{"formula": "Cl6 Cs2 Si1", "sg": "#225", "xc": "PBEsol", "volume of the conventional unit cell (36 atoms) [Å³]": 1040}
{"formula": "Co23 Zr6", "sg": "#225", "xc": "r2SCAN+rVV10", "volume of the conventional unit cell [Å³]": 1499, "number of formula units Z": 4}